{"formula": "Ca2Pt4ZnGa3", "sg": "P-4m2", "xc": "r²SCAN", "convex hull distance ΔE_hull [meV/atom]": 0.0, "cohesive energy Ec [eV/atom]": 4.61, "DOS at the Fermi level [per eV per atom]": 0.35, "band value of the electronic specific heat coefficient [mJ/(mol K²)]": 8.3, "crystal density [g/cm3]": 10.21, "ΔHf (incl. SOC) [eV/atom]": -0.902}
{"formula": "Au2GeTe3", "sg": "Imm2", "xc": "r2SCAN+rVV10", "convex hull distance ΔE_hull [meV/atom]": 96, "cohesive energy Ec [eV/atom]": 3.18, "DOS at the Fermi level [per eV per atom]": 0.24, "band value of the electronic specific heat coefficient [mJ/(mol K²)]": 3.36, "crystal density [g/cm3]": 7.86, "ΔHf (incl. SOC) [eV/atom]": 0.026}
{"formula": "hexagonal KTaSe3", "sg": "P6_3mc, no. 186", "xc": "r2SCAN+rVV10", "convex hull distance ΔE_hull [meV/atom]": 21, "cohesive energy Ec [eV/atom]": 4.55, "DOS at the Fermi level [per eV per atom]": 0.12, "band value of the electronic specific heat coefficient [mJ/(mol K²)]": 1.40, "crystal density [g/cm3]": 5.49, "ΔHf (incl. SOC) [eV/atom]": -1.079}
{"formula": "rhombohedral Cu2NiMn3O8", "sg": "R-3m, no. 166", "xc": "r2SCAN+U", "convex hull distance ΔE_hull [meV/atom]": 12, "DOS at the Fermi level [per eV per atom]": 0.09, "band value of the electronic specific heat coefficient [mJ/(mol K²)]": 3.1, "crystal density [g/cm3]": 5.58}
{"formula": "CuSnSbS4", "sg": "Imma", "xc": "r²SCAN", "convex hull distance ΔE_hull [meV/atom]": 64, "cohesive energy Ec [eV/atom]": 3.41, "DOS at the Fermi level [per eV per atom]": 0.19, "band value of the electronic specific heat coefficient [mJ/(mol K²)]": 3.22, "crystal density [g/cm3]": 4.70, "ΔHf (incl. SOC) [eV/atom]": -0.332}
{"formula": "orthorhombic Ca2AgN", "sg": "Cmcm, no. 63", "xc": "r²SCAN", "convex hull distance ΔE_hull [meV/atom]": 0.0, "cohesive energy Ec [eV/atom]": 3.66, "DOS at the Fermi level [per eV per atom]": 0.12, "band value of the electronic specific heat coefficient [mJ/(mol K²)]": 1.12, "crystal density [g/cm3]": 4.16}
{"formula": "tetragonal Cs3PoF8", "sg": "I-42m, no. 121", "xc": "r²SCAN", "convex hull distance ΔE_hull [meV/atom]": 0.0, "cohesive energy Ec [eV/atom]": 3.54, "DOS at the Fermi level [per eV per atom]": 0.04, "band value of the electronic specific heat coefficient [mJ/(mol K²)]": 1.1, "crystal density [g/cm3]": 5.10, "ΔHf (incl. SOC) [eV/atom]": -2.528}
{"formula": "Zr2TaFe5B2", "sg": "P4/mbm", "xc": "r²SCAN", "convex hull distance ΔE_hull [meV/atom]": 191, "cohesive energy Ec [eV/atom]": 5.75, "DOS at the Fermi level [per eV per atom]": 0.37, "band value of the electronic specific heat coefficient [mJ/(mol K²)]": 8.8, "crystal density [g/cm3]": 9.32, "ΔHf (incl. SOC) [eV/atom]": -0.246}
{"formula": "monoclinic NaMn2S4", "sg": "P2/m, no. 10", "xc": "r²SCAN", "convex hull distance ΔE_hull [meV/atom]": 19, "cohesive energy Ec [eV/atom]": 3.74, "DOS at the Fermi level [per eV per atom]": 0.46, "band value of the electronic specific heat coefficient [mJ/(mol K²)]": 7.56, "crystal density [g/cm3]": 3.10}
{"formula": "orthorhombic Ca6AgZn5", "sg": "Cmmm, no. 65", "xc": "r²SCAN", "convex hull distance ΔE_hull [meV/atom]": 31, "cohesive energy Ec [eV/atom]": 2.13, "DOS at the Fermi level [per eV per atom]": 0.63, "band value of the electronic specific heat coefficient [mJ/(mol K²)]": 17.8, "crystal density [g/cm3]": 3.82}
{"formula": "Y3PtAl3", "sg": "C2/m", "xc": "r²SCAN", "convex hull distance ΔE_hull [meV/atom]": 35, "cohesive energy Ec [eV/atom]": 4.89, "DOS at the Fermi level [per eV per atom]": 0.56, "band value of the electronic specific heat coefficient [mJ/(mol K²)]": 9.24, "crystal density [g/cm3]": 5.56, "ΔHf (incl. SOC) [eV/atom]": -0.768}
{"formula": "orthorhombic RbMnZrSe3", "sg": "Cmcm, no. 63", "xc": "r2SCAN+rVV10", "convex hull distance ΔE_hull [meV/atom]": 14, "cohesive energy Ec [eV/atom]": 4.46, "DOS at the Fermi level [per eV per atom]": 0.28, "band value of the electronic specific heat coefficient [mJ/(mol K²)]": 3.96, "crystal density [g/cm3]": 5.00}
{"formula": "V6CrPt", "sg": "Amm2", "xc": "r²SCAN", "convex hull distance ΔE_hull [meV/atom]": 82, "cohesive energy Ec [eV/atom]": 4.85, "DOS at the Fermi level [per eV per atom]": 0.70, "band value of the electronic specific heat coefficient [mJ/(mol K²)]": 13.20, "crystal density [g/cm3]": 8.66, "ΔHf (incl. SOC) [eV/atom]": -0.203}
{"formula": "ScCuIn", "sg": "P-6m2", "xc": "r²SCAN", "convex hull distance ΔE_hull [meV/atom]": 68, "cohesive energy Ec [eV/atom]": 3.80, "DOS at the Fermi level [per eV per atom]": 0.61, "band value of the electronic specific heat coefficient [mJ/(mol K²)]": 4.35, "crystal density [g/cm3]": 6.52}
{"formula": "Cu3P", "sg": "P-3m1", "xc": "r²SCAN", "convex hull distance ΔE_hull [meV/atom]": 83, "cohesive energy Ec [eV/atom]": 3.78, "DOS at the Fermi level [per eV per atom]": 0.11, "band value of the electronic specific heat coefficient [mJ/(mol K²)]": 1.08, "crystal density [g/cm3]": 7.39, "measured": "Cu3P (Cu3As type): density 7.15 g/cm³ (298 K)"}
{"formula": "hexagonal trivanadium tetrasulfide (V3S4)", "sg": "P6_3/m, no. 176", "xc": "r²SCAN", "convex hull distance ΔE_hull [meV/atom]": 47, "cohesive energy Ec [eV/atom]": 4.95, "DOS at the Fermi level [per eV per atom]": 0.15, "band value of the electronic specific heat coefficient [mJ/(mol K²)]": 2.52, "crystal density [g/cm3]": 3.62}